{"formula": "HfV2Al3In", "sg": "Fmm2", "xc": "LDA", "remark": "doubtful: it includes the strain energy of another functional's geometry", "ΔH_mix relative to HfV2In4 (I4/mmm) and HfV2Al4 (I4/mmm) [meV per atom]": 16.30}